First-principles data

Crystal  Space group  Method  Result
Cs2Mo3As3  P-6m2, #187  r²SCAN  conventional cell volume 455.0 Å³; number of formula units Z 2
Ga4N3Sb  P3m1, #156  r²SCAN+rVV10  conventional cell volume (Z = 1) 122.0 Å³; volume per atom 15.25 Å³